Computed values

With G₀W₀@HSE06 with spin-orbit coupling, we obtain for half-Heusler RhThSb an E_inv (G0W0, negative for inverted bands) of 1.66 eV and a G0W0 class margin of 1.66 eV.
With G₀W₀@HSE06 with spin-orbit coupling, we obtain for lead sulphide (P6_3/mmc) an E_inv (G0W0, negative for inverted bands) of 0.14 eV, a G0W0 class margin of 0.14 eV and a lasting inversion energy from one-shot GW of 0.14 eV.